Calculated properties

Task: estimate the r2SCAN result for AgPdTi2F11 [C2/m].
Answer: formation energy relative to the convex hull 31 meV per atom, cohesive energy per atom 4.59 eV atom⁻¹ and ρ_calc 4.16 g/cc

Task: estimate the r2SCAN with spin–orbit coupling result for n-type conduction in AgTaS3 [Cmcm] (remark: The undoped crystal's own electrons and holes change the coefficient by 10 μV/K or more up to 10¹⁹ per cm³ at 300 K, up to 10²⁰ at 600 K and up to 10²⁰ at 900 K, and the second set's often at heavier doping and lower temperature too. Those values, of which some even have their sign reversed, hang on the gap, and on giving electrons and holes the same relaxation time. r2SCAN usually makes a gap too narrow. HSE06 gives these bands a gap of 0.41 eV).
Answer: Seebeck coefficient (1e+18 cm⁻³ doping, 600 K) 25 μV K⁻¹, Seebeck coefficient (1e+19 cm⁻³ doping, 600 K) -10 μV K⁻¹, Seebeck coefficient (1e+20 cm⁻³ doping, 600 K) -118 μV K⁻¹ and Seebeck coefficient (1e+21 cm⁻³ doping, 600 K) -54 μV K⁻¹

Task: estimate the r2SCAN result for Mg5Pd6Cu [Immm].
Answer: Pd 4d partial density of states at the Fermi level per eV per Pd atom 0.17 and Cu 3d partial density of states at the Fermi level per eV per Cu atom 0.11

Task: estimate the r2SCAN+rVV10 result for La5Sb4S [Immm].
Answer: electronic density of states N(EF) with SO coupling 0.28 per eV per atom